Computed values

| Crystal | Case | Theory | Remark | Result |
|---|---|---|---|---|
| wurtzite gallium nitride | Mn_Ga–F_i | r2SCAN | Mn_Ga–F_i can rearrange into a lower defect | trap level E_t − E_v (+2/+1) -0.23 eV; trap level E_t − E_v (+1/0) 0.43 eV; trap level E_t − E_v (0/-1) 1.01 eV; trap level E_t − E_v (-1/-2) 2.77 eV |
| Si(001)/NiSi interface, with C segregation | - | r2SCAN with HSE06 band edges | this method failed its lab check | electron injection barrier 0.56 eV; hole injection barrier 0.56 eV |